First-principles data

SevenNet-l3i5 (machine-learned potential) predicts that rhombohedral RbAgF2 (#166) has a conventional cell volume (hexagonal axes) of 329.6 Å³ and a number of formula units Z of 3. rVV10 predicts that triclinic SnC2N2S2 (#2) has a conventional cell volume of 274.8 Å³, a number of formula units Z of 2 and a volume per atom of 19.63 Å³.